At the HSE06 level, the (011) facet of SrLaAgTe3 (Cmcm) (outermost layer Ag, subsurface Te, from the bulk band edges) shows a surface ionization energy of 5.72 eV.

According to HSE06, Pd5Al3 (Cmmm) (remark: doubtful: it includes the strain energy of another functional's geometry) has an energy of formation of -0.97 eV per atom.

At the r²SCAN with HSE06 band edges level, interstitial Pd in ZrO2 (P42/nmc) (remark: further charges may be stable) shows a unpaired electrons (charge +4) of 0.00, a unpaired electrons (charge +2) of 0.00, a unpaired electrons (charge +1) of 1 and a unpaired electrons (charge 0) of 0.00.

At the r²SCAN+rVV10 level, cadmium diiodide (CdI2) (P3m1) shows an exfoliation energy of 12.6 meV/Å², an exfoliation energy of 66 meV/atom and a layer ionisation energy of 6.64 eV.

According to evGW@r²SCAN, NaLaIn2Cl6 (R3) has a calculated band gap of 7.48 eV.

At the r²SCAN level, Sc4InSnC2 (P-6m2) shows a plasma frequency of 4.36 eV, a rms Fermi velocity of 8.63 ×10⁵ m/s, a resistivity times mean free path of 23.6 ×10⁻¹⁶ Ω m², a lowest plasma frequency of 0.30 eV, a highest plasma frequency of 5.33 eV and a resistivity times mean free path along best axis of 15.7 ×10⁻¹⁶ Ω m².

At the r²SCAN level, Ti2Ni3Si (P63/mmc) shows a shear modulus of 108 GPa and a Young's modulus of 275 GPa.

According to r²SCAN with HSE06 band edges, an Al-on-Si substitution in Be2GeSiP4 (I-4) has a transition level above valence band (0/-1) of 0.06 eV and a transition level below conduction band (0/-1) of 1.52 eV.

According to r²SCAN+rVV10, FrVS2 (C2/c) has a distance to the next valence band of 0.00 eV.

According to r²SCAN, Tl3AgMo2O8 (P-3m1) has an energy above hull of 0.0 meV/atom, a cohesive energy of 4.67 eV/atom, a density of 6.97 g/cm³ and a formation energy with spin-orbit coupling of -1.546 eV/atom.

At the r²SCAN level, TaRh2Zn (Fm-3m) shows a volume of 14.6 Å³ per atom.

According to HSE06, TaNb2O4(PO4)2F (P21/c) has a calculated least direct gap of 4.28 eV and a calculated band gap with spin-orbit coupling of 4.26 eV.

At the HSE06 + spin-orbit coupling level, n-type carriers in Zn2SnGeN4 (I-4) shows a Seebeck coefficient at 600 K (doping 1e+18 per cm³) of -356 μV/K, a Seebeck coefficient at 600 K (doping 1e+19 per cm³) of -172 μV/K and a Seebeck coefficient at 600 K (doping 1e+20 per cm³) of -53 μV/K.

At the r²SCAN+rVV10 level, YZrSb2 (R-3m) shows a band centre from the Fermi level (filled shells, Sb 5p) of -3.19 eV.

According to r²SCAN, the (113) facet of LiMn2Ni9 (P4/mmm) has a surface energy of 1.99 J/m².

At the HSE06 level, vacancy-assisted diffusion of substitutional N on Se sites in bulk 2H-tungsten(IV) selenide (q=-1) shows a migration barrier (within the (0 0 1) plane) of 2.83 eV and a top of the highest hop in which the guest moves of 2.83 eV.

According to HSE06, a Cl-on-O substitution in zircon-type scandium orthovanadate (remark: further charges may be stable) has a transition level above valence band (+1/0) of 2.83 eV and a transition level below conduction band (+1/0) of 1.42 eV.

At the r²SCAN level, BaPt3In4 (P4/mmm) shows a field gradient Vzz (Ba) of 10.9 ×10²¹ V/m², a field gradient's asymmetry (Ba) of 0.00, a quadrupole coupling size (Ba) of 62.3 MHz, a highest NQR line (Ba) of 31.2 MHz, a field gradient Vzz (In) of 2.86 ×10²¹ V/m² and a field gradient's asymmetry (In) of 0.28.

At the optB86b-vdW level, a Se-on-N substitution in TiZrCN (R3m) (1-in-7 replacement) shows a density of states within about 0.4 eV of the Fermi level of 0.328 states/eV per atom.

According to r²SCAN, MgCd2HgTe4 (P3m1) (ordered P3m1 structure with 10% unlike-atom pairs) has a calculated band gap of 0.74 eV.

At the DD-RSH-CAM level, CaAgRhH6 (F-43m) shows a calculated widest gap near the Fermi level of 4.203 eV and a calculated gap between filled and empty levels of 4.203 eV.

According to r²SCAN, WRhIr (P21/m) has a colour CIELAB (L*) of 83, a colour CIELAB (a*) of -2, a colour CIELAB (b*) of -1 and a colour CIELAB (C*) of 2.

According to r²SCAN, Rh2O3 (R-3c) (at 300 K) has a cubic forces at classical thermal displacements percent of harmonic of 12, a four phonon percent of heat carrying phonons scattering of 2 and a tunnelling percent of conductivity of 0.00.

According to r²SCAN+rVV10 shifted to the HSE06 gap, alpha-caesium antimony chloride (P-3m1) has a refractive index at 589 nm (across c) of 2.13 and a refractive index at 589 nm (along c) of 2.11.